First-principles data

crystal & functional & result \\
\hline
Pnma Co2Si(001) on Pmn21 Cu3AsS4(010) & r2SCAN+rVV10 & smallest cross-interface atomic separation 2.13 Å; interface dipole -0.155 eV \\
Pm-3m SrTl(110) on I41/amd YPO4(110) & r2SCAN+rVV10 & smallest cross-interface atomic separation 2.51 Å; interface dipole -0.27 eV \\
Pm-3m YbIn(110) on Pn-3m SiC2N4(110) & r2SCAN+rVV10 & smallest cross-interface atomic separation 2.41 Å; interface dipole 0.79 eV \\
Pnma ZrPtGe(001) on Pmn21 Cu2CdSiSe4(010) & r2SCAN+rVV10 & smallest cross-interface atomic separation 2.46 Å; interface dipole -0.05 eV \\
Cmcm YGe(010) on Pnnm In4Se3(010) & r2SCAN+rVV10 & smallest cross-interface atomic separation 2.92 Å; interface dipole -1.47 eV \\
I4/mcm W5Si3(101) on P-3m1 CaMg2Sb2(0001) & r2SCAN+rVV10 & smallest cross-interface atomic separation 2.79 Å; interface dipole 1.24 eV \\
Im-3m Nb(110) on P21/c LaVO4(001), lattice match 3 & r2SCAN+rVV10 & smallest cross-interface atomic separation 2.10 Å; interface dipole 0.318 eV \\
Fd-3m Bi2Ru2O7(111) on Fm-3m GeTe(111) & r2SCAN+rVV10 & smallest cross-interface atomic separation 1.86 Å; interface dipole 0.31 eV \\
Fm-3m TaC(100) on R-3m Ge4As2Te7(0001) & r2SCAN+rVV10 & smallest cross-interface atomic separation 2.98 Å; interface dipole -0.57 eV \\
Cmcm TiSi2(010) on P42/mnm RuIn3(001) & r2SCAN+rVV10 & smallest cross-interface atomic separation 2.42 Å; interface dipole 0.342 eV \\
Pmmn Cu3Al(001) on P-3m1 ZrS2(0001) & r2SCAN+rVV10 & smallest cross-interface atomic separation 2.32 Å; interface dipole -0.69 eV \\
Pm-3m Pd3Sn(111) on R-3c Al2O3(0001) & r2SCAN+rVV10 & smallest cross-interface atomic separation 2.59 Å; interface dipole 0.34 eV \\
I4/mmm MoSi2(001) on Fm-3m SrSe(100) & r2SCAN+rVV10 & smallest cross-interface atomic separation 2.91 Å; interface dipole 1.81 eV \\
Pnnm FeAs2(101) on Fm-3m NiO(100) & r2SCAN+rVV10 & smallest cross-interface atomic separation 2.01 Å; interface dipole 0.99 eV \\
P63/mmc Nb4AlC3(0001) on Cmce BaSiN2(010) & r2SCAN+rVV10 & smallest cross-interface atomic separation 3.52 Å; interface dipole 2.72 eV \\
P-3m1 CaCd2P2(0001) on P63/mmc SrIn2P2(0001) & r2SCAN+rVV10 & smallest cross-interface atomic separation 2.77 Å; interface dipole -0.816 eV \\
P21/m ZrTe3(001) on Fm-3m Rh2P(100) & r2SCAN+rVV10 & smallest cross-interface atomic separation 2.55 Å; work function of the film minus that of the substrate 0.31 eV \\
Pm-3m LaSn3(110) on F-43m BAs(110) & r2SCAN+rVV10 & smallest cross-interface atomic separation 2.63 Å; interface dipole -1.75 eV \\
I41md NbP(001) on Fm-3m CaO(100) & r2SCAN+rVV10 & smallest cross-interface atomic separation 2.20 Å \\
I4/mmm TaNi2(110) on R3m ZrCl2(0001) & r2SCAN+rVV10 & smallest cross-interface atomic separation 3.06 Å; interface dipole 0.966 eV \\
I4/mcm Fe2B(001) on I-42m Zr3GeO8(001) & r2SCAN+rVV10 & smallest cross-interface atomic separation 1.90 Å; interface dipole -0.0306 eV \\
P4mm PbTiO3(210) on I-43m Li3NbO4(100) & r2SCAN+rVV10 & smallest cross-interface atomic separation 1.91 Å \\
P63/mmc La(0001) on P6/mmm Li3N(10-10) & r2SCAN+rVV10 & smallest cross-interface atomic separation 2.49 Å; interface dipole 2.19 eV \\
Pnnm CrB4(001) on I4122 CdAs2(110) & r2SCAN+rVV10 & smallest cross-interface atomic separation 2.16 Å; interface dipole 0.76 eV \\
P63/m Ti3Se4(10-10) on F-43m TiPtGe(110) & r2SCAN+rVV10 & smallest cross-interface atomic separation 2.52 Å; interface dipole -0.545 eV \\
Pm-3m RuAl(110) on P-31m SrSb2O6(10-11) & r2SCAN+rVV10 & smallest cross-interface atomic separation 1.77 Å; interface dipole 0.47 eV \\
Immm Nb3B4(001) on Pnma SrCaGe(100) & r2SCAN+rVV10 & smallest cross-interface atomic separation 2.49 Å; interface dipole 2.19 eV \\
P63/mmc Mg(10-11) on Ia-3 La2O3(110) & r2SCAN+rVV10 & smallest cross-interface atomic separation 1.95 Å; interface dipole 2.40 eV \\
Fd-3m La2Sn2O7(100) on I4/mmm K2HgO2(001) & r2SCAN+rVV10 & smallest cross-interface atomic separation 2.06 Å \\
P-3m1 SiTe2(10-10) on P63mc InN(10-10) & r2SCAN+rVV10 & smallest cross-interface atomic separation 1.74 Å; interface dipole 0.18 eV \\
P21/m MoTe2(001) on R-3m B6As(01-12) & r2SCAN+rVV10 & smallest cross-interface atomic separation 2.29 Å; interface dipole 0.50 eV \\
Cmcm Nb2B3(010) on P42/mnm MnF2(100) & r2SCAN+rVV10 & smallest cross-interface atomic separation 2.09 Å; interface dipole -1.04 eV \\